Calculated properties

crystal	space group	system	theory	phonon frequency below which 50% of the heat is carried [cm⁻¹]	phonon frequency below which 90% of the heat is carried [cm⁻¹]
BaSnTe2	P21/c	at 300 K	r2SCAN+rVV10	42	96
cubic PtTmSb	F-43m, no. 216	at 600 K	DFT-r2SCAN	56	127
MnGeO3	C2/c	at 300 K	r2SCAN+U	62	186
tetragonal ZrMgN2	I41/amd, no. 141	at 300 K	DFT-r2SCAN	79	322
AlTeS3	P21/c	at 300 K	r2SCAN+rVV10	40	205
Sm2O2(CN2)	P-3m1	at 300 K	DFT-r2SCAN	74	160
orthorhombic ScMnBa2Te5	Cmc21, no. 36	at 300 K	r2SCAN+rVV10	28	79
orthorhombic Lu7GdO12	I212121, no. 24	at 600 K	DFT-r2SCAN	47	116
InPO4	Pnma	at 300 K	DFT-r2SCAN	55	183
hexagonal AcHS	P63/mmc, no. 194	at 300 K	DFT-r2SCAN	67	120
monoclinic Pb2SrO2Se	P21/m, no. 11	at 300 K	DFT-r2SCAN	34	415
orthorhombic GaCu2LaSr2O7	Ima2, no. 46	at 300 K	DFT-r2SCAN	58	328
cubic RuTmBa2O6	Fm-3m, no. 225	at 300 K	DFT-r2SCAN	83	175
SrZr(PO4)2	P-1	at 300 K	DFT-r2SCAN	54	282
chalcopyrite-type LiPN2	-	at 300 K	DFT-r2SCAN	147	300
tetragonal Ta5Ge3	I4/mcm, no. 140	at 300 K	DFT-r2SCAN	63	120
monoclinic CrPt2Se6	C2/m, no. 12	at 300 K	r2SCAN+rVV10	51	94
trigonal ZrLi2F6	-	at 300 K	DFT-r2SCAN	88	230
Ca2NbN3	Cmc21	at 300 K	DFT-r2SCAN	77	196
cubic Cr4InMnS8	F-43m, no. 216	at 600 K	DFT-r2SCAN	52	148
cubic VCrSr2O6	Fm-3m, no. 225	at 600 K	r2SCAN+U	111	329
tetragonal AcNaS2	I41/amd, no. 141	at 300 K	r2SCAN+rVV10	30	129
orthorhombic CaV2O10P2	Fdd2, no. 43	at 600 K	r2SCAN+U	76	819
triclinic GeAs2O7	P-1, no. 2	at 300 K	DFT-r2SCAN	62	185